First-principles data

compound & space group & method & Sommerfeld coefficient γ [mJ/(mol K²)] \\
\hline
GaRhGe & F$\bar{4}$3m, cubic & PBEsol with the coupling to phonons & 15.34 \\